Simulation summary

crystal; symmetry; system; functional; result; measured
Hf₃Al₂; P4₂/mnm; -; PBEsol, quasi-harmonic to first order, at constant pressure, with the electrons' part, if any; isobaric heat capacity Cp at room temperature (PBEsol) 120.5 J/(mol K); -
NaI; Fm-3m; at 0.5 GPa; PBEsol; "direction-averaged CLTE at room temperature 35.48 ppm/°C; Grüneisen parameter at room temperature 1.666; Cp (300 K) 51.42 J/(mol K); entropy S at T = 298.15 K 94.96 J/(mol K)"; NaI (Fm-3m) at ambient pressure: linear thermal expansion coefficient 45.1 10⁻⁶/K (283 K), Grüneisen parameter 1.71 (high-temperature limit, thermal expansion data), heat capacity 52.09 J/(mol K) (298 K), standard entropy 98.53 J/(mol K) (298 K)
rhombohedral aluminium carbide (Al4C3); -; -; PET-OMAD-S (machine-learned potential); entropy S at T = 298.15 K 91.70 J/(mol K); standard entropy 89 J/(mol K) (trigonal, 298.15 K)
ZrAuGa; F-43m; -; PET-OMAD, quasi-harmonic to first order, at constant pressure (on a structure that the potential relaxed and DFT didn't); Cp at room temperature (MLIP) 72.3 J/(mol K); -
marcasite-type OsP2; Pnnm; -; LDA; "frequency of the lowest Γ-point optical mode (negative values denote imaginary frequencies) 157.1 cm⁻¹; direction-averaged CLTE at room temperature 4.265 ppm/°C; Grüneisen parameter at room temperature 1.243; Cp (300 K) 61.98 J/(mol K); entropy S at T = 298.15 K 60.84 J/(mol K)"; heat capacity 71.14 J/(mol K) (orthorhombic, 298 K), standard entropy 84 J/(mol K) (298 K)
ZrCoC2; Amm2; -; a learned potential, quasi-harmonic to first order, at constant pressure, on a structure that the potential relaxed and DFT didn't; Cp at room temperature (MLIP) 73.6 J/(mol K); -
ScNiB₄; Cmmm; -; PBEsol, quasi-harmonic to first order, at constant pressure, with the electrons' part, if any; isobaric heat capacity Cp at room temperature (PBEsol) 99.6 J/(mol K); -
wurtzite aluminium nitride (AlN); P6₃mc; -; PET-OMAD-S (machine-learned potential); "direction-averaged CLTE at room temperature 3.341 ppm/°C; Grüneisen parameter at room temperature 0.795; Cp (300 K) 30.80 J/(mol K); entropy S at T = 298.15 K 21.14 J/(mol K)"; linear thermal expansion coefficient 4.8 10⁻⁶/K (wurtzite, ceramic, 298 to 873 K), heat capacity 30.1 J/(mol K) (wurtzite, 298 K), standard entropy 20.17 J/(mol K) (298.15 K)
hcp osmium (Os); -; -; PBEsol; "frequency of the lowest Γ-point optical mode (negative values denote imaginary frequencies) 167.6 cm⁻¹; direction-averaged CLTE at room temperature 4.717 ppm/°C; CTE perpendicular to c at room temperature 4.233 ppm/°C; c-axis coefficient of thermal expansion (CTE) at room temperature 5.684 ppm/°C; Grüneisen parameter at room temperature 2.190; Cp (300 K) 24.23 J/(mol K)"; linear thermal expansion coefficient 5 10⁻⁶/K (273 to 373 K), linear thermal expansion coefficient 4.9 10⁻⁶/K (hcp, in the basal plane), linear thermal expansion coefficient 5.8 10⁻⁶/K (hcp, along c, 323 K), Grüneisen parameter 2 (close-packed), heat capacity 24.7 J/(mol K) (300 K)
alpha-GeTe; R3m; at 3 GPa; PBEsol; entropy S at T = 298.15 K 85.64 J/(mol K); GeTe (trigonal, R3m) at ambient pressure: standard entropy 88.9 J/(mol K) (298 K)
ordered Hf₀.₅Zr₀.₅Ni₂Si₂; Cmmm; -; PET-OMAD-S (machine-learned potential); "direction-averaged CLTE at room temperature 10.24 ppm/°C; Grüneisen parameter at room temperature 1.923; Cp (300 K) 110.85 J/(mol K); entropy S at T = 298.15 K 128.50 J/(mol K)"; -
Mg₃BeSe₄; I-42m; -; PBEsol, harmonic, at constant volume; constant-volume heat capacity at 298 K (PBEsol, harmonic approximation) 178.4 J/(mol K); -
2H-copper indium oxide (CuInO2); P6₃/mmc; -; PET-OMAD-S (machine-learned potential); entropy S at T = 298.15 K 100.64 J/(mol K); -
zincblende aluminium phosphide (AlP); F-43m; -; PET-OMAD-S (machine-learned potential); "direction-averaged CLTE at room temperature 2.857 ppm/°C; Grüneisen parameter at room temperature 0.423; Cp (300 K) 41.48 J/(mol K); entropy S at T = 298.15 K 43.00 J/(mol K)"; linear thermal expansion coefficient 4.5 10⁻⁶/K (300 K), heat capacity 42.2 J/(mol K) (zincblende), standard entropy 11.3 cal/(mol K) (298 K)
ordered Cd₀.₅Hg₀.₅S; P3m1; -; PBEsol; "frequency of the lowest Γ-point optical mode (negative values denote imaginary frequencies) 32.56 cm⁻¹; direction-averaged CLTE at room temperature 3.158 ppm/°C; c-axis coefficient of thermal expansion (CTE) at room temperature 4.423 ppm/°C; Grüneisen parameter at room temperature 0.373; Cp (300 K) 46.68 J/(mol K); entropy S at T = 298.15 K 80.14 J/(mol K)"; -
CrW; Pm-3m; -; PET-OMAD-S (machine-learned potential); "direction-averaged CLTE at room temperature 6.255 ppm/°C; Grüneisen parameter at room temperature 1.822; Cp (300 K) 46.16 J/(mol K); entropy S at T = 298.15 K 56.24 J/(mol K)"; -